Computed values

tetragonal NbAlSr2O6 (P4/mmm); r2SCAN; conventional cell volume (Z = 1): 120.5 Å³
tetragonal Cu3ScY2 (P4/mmm); r2SCAN+SOC; cell volume (Z = 1): 116.6 Å³
cubic AuPt2 (Fd-3m); AM05; conventional cell volume: 397.3 Å³; number of atoms in the cell: 24; volume per atom: 16.55 Å³
orthorhombic Ti3Li10Si2O15 (Cmc21); r2SCAN; unit cell volume: 1262 Å³; number of atoms in the cell: 120; volume per atom: 10.52 Å³
monoclinic CeNa2GeSe4 (P2/m); r2SCAN+rVV10; unit-cell volume: 200.1 Å³; number of atoms in the cell: 8
cubic AlYLaMg (F-43m); rev-vdW-DF2; volume of the conventional unit cell: 434.8 Å³; number of formula units Z: 4
rhombohedral Au3La3SbAs2H3 (R3); r2SCAN; volume of the conventional unit cell (hexagonal axes): 705.3 Å³; number of formula units Z: 3; volume per atom: 19.59 Å³
orthorhombic VAgRb2S4 (Fddd); PBEsol; unit-cell volume: 1746 Å³; number of formula units Z: 8
tetragonal Ga4BP5 (I-4m2); BLYP+D3(BJ); cell volume: 373.8 Å³; number of formula units Z: 2; volume per atom: 18.69 Å³
hexagonal FeZr6Sb2 (P-62m); r2SCAN; unit-cell volume (Z = 1): 193.5 Å³
cubic TiCaO3; revTPSS; volume of the unit cell (Z = 1): 58.30 Å³
rhombohedral CuCa2NaS3 (R3m); r2SCAN; conventional cell volume (hexagonal axes, Z = 3): 455.5 Å³
rutile TaO2 (P42/mnm); r2SCAN; conventional cell volume (Z = 2): 70.28 Å³
SrLaMnSbO6 (Pc); r2SCAN+U; unit cell volume (Z = 2): 265.4 Å³; volume per atom: 13.27 Å³
cubic Ca3TlCs4Br12 (Im-3m); r2SCAN+rVV10; cell volume V: 1475 Å³; number of atoms in the cell: 40
tetragonal Ti5S4 (I4/m); r2SCAN; cell volume (18 atoms): 296.1 Å³
rock-salt HfC (Fm-3m); PET-MAD (a learned potential that was trained on r2SCAN), at its own relaxed structure and not DFT's; volume of the conventional unit cell (Z = 4): 99.92 Å³; volume per atom: 12.49 Å³
triclinic Zr3Lu4O12 (P-1); r2SCAN; cell volume V: 241.9 Å³; number of atoms in the cell: 19; volume per atom: 12.73 Å³
Sn6SSeTe4 (Cm); r2SCAN; cell volume (Z = 2): 746.6 Å³
Mo2SSe3 (Cm); PET-MAD-S 1.6+D3(BJ) (machine-learned potential); conventional cell volume: 240.2 Å³; number of formula units Z: 2; volume per atom: 20.01 Å³
rhombohedral Sc2YLaO6 (R32); MACE-MPA-0 (machine-learned potential); volume of the conventional unit cell (hexagonal axes): 394.2 Å³; number of formula units Z: 3; volume per atom: 13.14 Å³
tetragonal Bi2O2Te (I4/mmm); LAK; cell volume V (10 atoms): 214.5 Å³
Re2OsSi2 (I4/mmm); PBEsol; conventional cell volume (10 atoms): 131.0 Å³
Pt3CuAl2 (P4/mmm); vdW-DF3-opt1; unit cell volume (Z = 1): 83.91 Å³